With r2SCAN, we obtain for monoclinic GaAg2LiF6 in P2_1/c an energy above the hull (EAH) of 0.0 meV/atom, an atomization energy per atom of 3.85 eV/atom and a mass per unit volume of 5.81 g/cm^3.
With PBEsol, we obtain for BaNiSe2O8 in R-3 a ΔEf of -1.22 eV/atom.
Calculations on ScInS2 in R3m with r2SCAN (remark: signs depend on the cell's orientation) yield an e15 coefficient of 0.64 C m⁻², an e22 coefficient of -0.41 C m⁻², an e31 coefficient of 1.95 C m⁻² and an e33 coefficient of 4.18 C m⁻².
Calculations on holes in MgHg3Se4 in I-42m with HSE06+SOC yield a Seebeck coefficient at room temperature and a carrier concentration of 1e+18 cm⁻³ of 504 μV K⁻¹, a Seebeck coefficient at room temperature and a carrier concentration of 1e+19 cm⁻³ of 309 μV K⁻¹, a Seebeck coefficient at room temperature and a carrier concentration of 1e+20 cm⁻³ of 136 μV K⁻¹ and a Seebeck coefficient at room temperature and a carrier concentration of 1e+21 cm⁻³ of 47 μV K⁻¹.
With r²SCAN+rVV10 with HSE06 band edges, we obtain for the cubic Al(110)/tetragonal GeO2(110) interface, fit 3 (remark: this method failed a lab check: a barrier's change between two metals on one substrate) a Schottky barrier Φn of 0.286 eV and a Schottky barrier Φp of 3.46 eV.
With r²SCAN+rVV10, we obtain for orthorhombic PaBrCl4 in Pnnm an avg. Bader vol. (Pa) of 18.3 Å^3, an avg. Bader vol. (Br) of 38.9 Å^3 and an avg. Bader vol. (Cl) of 33.6 Å^3.
With r²SCAN+rVV10, we obtain for monoclinic C4H4BrN2NaO3 in C2/c a root-mean-square displacement of Na along one axis at 298 K of 0.141 Å, a root-mean-square displacement of C along one axis at 298 K of 0.135 Å, a root-mean-square displacement of O along one axis at 298 K of 0.162 Å, a root-mean-square displacement of N along one axis at 298 K of 0.144 Å, a root-mean-square displacement of H along one axis at 298 K of 0.203 Å and a root-mean-square displacement of Br along one axis at 298 K of 0.145 Å.
With r2SCAN, we obtain for orthorhombic Ag2LaF11 in Ibam an energy above the hull (EAH) of 85 meV/atom, an atomization energy per atom of 3.26 eV/atom and a mass per unit volume of 4.10 g/cm^3.
Calculations on hexagonal Ni2La2SbAs in P-6m2 with r2SCAN yield a bare conduction-electron plasma energy Ep of 2.45 eV, a lowest bare plasma energy over all polarisations of 1.30 eV, a lowest bulk plasmon energy of 13.65 eV, a fraction of incident sunlight absorbed by an opaque specimen of 55 %, a light transmittance τv of a 10 nm layer of 34 % and a hyperbolic bandwidth of 0.00 eV.
With PBEsol, we obtain for tetragonal CdSiN2 in I-42d (at a pressure of 8 GPa) a mean atomic volume of 11.3 Å³/atom.
With r²SCAN+rVV10 with HSE06 band edges, we obtain for a rhombohedral MgPSe3(0001)/cubic CaF2(111) junction a VBM of MgPSe3 relative to CaF2 of 2.81 eV and a CBM of MgPSe3 relative to CaF2 of -3.68 eV.
With HSE06, we obtain for Pt_Hf in a-Hf–O (33.3 at.% Hf and 66.7 at.% O) (remark: this method missed its lab check; a learned potential made the glass) a standard deviation of the vertical -3 → -2 trap level above the valence band edge, taken over sites of 0.50 eV, a standard deviation of the vertical -3 → -4 trap level above the valence band edge, taken over sites of 0.50 eV and a standard deviation of the vertical -4 → -3 trap level above the valence band edge, taken over sites of 0.26 eV.